Simulation summary

At the revPBE level, TaNb3 (Pm-3n) shows a unit cell volume of 150.4 Å³ and a number of formula units Z of 2.

According to HSE, Mn2AlPt (P4/mmm) (remark: not the ground state) has a unit cell volume (4 atoms) of 60.19 Å³.